Computed values

* BaNiC2 in Amm2, orthorhombic: r2SCAN one-dimensional rms displacement of Ba atoms at 0 K 0.037 angstrom, one-dimensional rms displacement of Ni atoms at 0 K 0.041 angstrom, one-dimensional rms displacement of C atoms at 0 K 0.059 angstrom
* 3C-SiC in F-43m, interstitial Pd: r²SCAN with HSE06 band edges (remark: further charges may be stable) (2+/+) CTL above the VBM 0.35 eV, (2+/+) CTL below the CBM 1.88 eV, (+/0) CTL above the VBM 1.13 eV, donor ionization energy (+/0) 1.10 eV
* MgTa2S4 in Imm2, (010) surface, ending in half a plane of Mg over 2 S: r2SCAN outward relaxation of surface Mg atoms relative to the slab center -0.17 angstrom
* amorphous 64.9SiO2–21.6Al2O3–13.5Y2O3 (mol%): r²SCAN+rVV10 (remark: a learned potential made the glass; this method failed its lab check; its conductivities tend to be low) vibrational thermal conductivity at 600 K in the Allen–Feldman model 1.01 W/m-K
* Mg2NiO3 in P-3m1, trigonal, temperature: 300: Boltzmann equation in r²SCAN+U (remark: without scattering by spins) average lattice thermal conductivity at 300 K (r2SCAN+U) 24.6 W/m-K, κ_lat along the lowest-conductivity axis (T = 300 K, BTE, r²SCAN+U) 18.81 W/m-K, ratio of maximum to minimum directional lattice thermal conductivity at 300 K from the Boltzmann transport equation with r2SCAN+U 1.46
* inverse spinel NiIn2S4 in Imma, orthorhombic, 600 K: r2SCAN phonon thermal conductivity in the a direction inside one 100 nm grain 1.9 W/m-K, intragranular κ_lat along the b axis (grain size 100 nm) 2.1 W/m-K, c-axis κ_ph within one 100 nm crystallite 1.9 W/m-K
* KLiZnO2 in C2/m, monoclinic: r²SCAN + spin-orbit coupling spin splitting of the valence band 0.00 meV, α (VB spin splitting) 0.00 eV Å, spin-splitting energy ΔE (CB) 0.00 meV, coefficient α of the linear-in-k spin splitting in the conduction band 0.00 eV Å
* Ti10CuSb5 in I422: r2SCAN single-crystal elastic constant C11 240 GPa, single-crystal elastic constant C12 98.6 GPa, single-crystal elastic constant C13 69.4 GPa, single-crystal elastic constant C33 205 GPa, single-crystal elastic constant C44 57.6 GPa, single-crystal elastic constant C66 86.4 GPa
* FeIr3 in Pm-3m, cubic, +2.25% equibiaxial strain in (111): r2SCAN magnetization M 0.00 μ_B/atom
* Ag2CdSiTeSe3 in Cm, monoclinic, F(Se) defect, on the 2a site, fractional coordinates 0.85, 0, 0.7: HSE06 (+/0) CTL above the VBM 1.19 eV, donor ionization energy (+/0) 0.02 eV
* Sc8Ru2ZnCu in I4/mmm, tetragonal: PBEsol formation energy -0.30 eV atom⁻¹
* ScTiFe4(100) surface in F-43m, cubic, top layer a half-occupied layer of Sc, then 2 Fe: r2SCAN work function 3.60 eV
* Ba3SrS4 in Cmmm, at 600 K: r²SCAN+rVV10 ω at 50% κ_ph accumulation 36 cm^-1, ω at 90% κ_ph accumulation 96 cm^-1
* HoTl (100)/KPrO2 (10-14) contact: r²SCAN+rVV10 with HSE06 band edges (remark: this method failed a lab check: a barrier's change between two metals on one substrate; 4f levels left out) φ_Bn 0.416 eV, φ_Bp 4.61 eV
* BaIrAl2 in R3m, rhombohedral: r2SCAN density of states at the Fermi level 0.42 per eV per atom
* AgZnAlSe3 in Cm, monoclinic: r2SCAN mean atomic volume 24.0 Å³ per atom
* Ca2NI in P63/mmc, hexagonal, n-type carriers: r²SCAN + spin-orbit coupling thermopower S with 1e+18 carriers/cm³ at 900 K -709 μV K⁻¹, thermopower S with 1e+19 carriers/cm³ at 900 K -511 μV K⁻¹, thermopower S with 1e+20 carriers/cm³ at 900 K -315 μV K⁻¹, thermopower S with 1e+21 carriers/cm³ at 900 K -140 μV K⁻¹
* Lu2SnAt2 in R-3m, rhombohedral: r²SCAN+rVV10 electron eff. mass (ab plane) 0.23 m_0, effective mass of electrons along the crystallographic c axis 41 m_0
* SrLaAuTe3 in Pnma, orthorhombic: r²SCAN+rVV10 lanthanum 5d occupation number per atom 2.0, lanthanum 4f occupation number per atom 0.2, mean energy of the filled lanthanum 4f states measured from the valence band edge -1.33 eV, gold 5d occupation number per atom 9.8, mean energy of the filled gold 5d states measured from the valence band edge -4.02 eV, tellurium 5s occupation number per atom 1.8
* TcO3 in Pm-3m, cubic: HSE06 mean atomic volume 12.7 Å³ per atom
* Ca2ZnAl2 in Immm, orthorhombic: r2SCAN density of states at the Fermi level 0.44 per eV per atom
* infinite-layer SrCuO2, Br(O) defect, sublattice concentration 1/16: HSE12s mean density of states in a window of roughly ±0.4 eV centred on E_F 0.132 states/eV per atom
* MgZn2O3 in Imm2, orthorhombic, V(O) defect, Wyckoff 4d, x = 0, y = 0.17, z = 0.75: HSE06 (remark: further charges may be stable) (2+/+) CTL above the VBM 1.73 eV, (2+/+) CTL below the CBM 1.48 eV, (+/0) CTL above the VBM 1.74 eV, donor ionization energy (+/0) 1.47 eV
* Zr2CAs in P63/mmc: r2SCAN elongation of the Wulff polyhedron 1.43, flatness of the Wulff polyhedron 1, dominant facet family's share of the equilibrium crystal shape (ECS) area 47 %, Wulff-averaged surface energy 1.60 J m⁻², energy of formation of a 5 nm nanocrystal -0.925 eV atom⁻¹, sphericity of the Wulff shape 0.93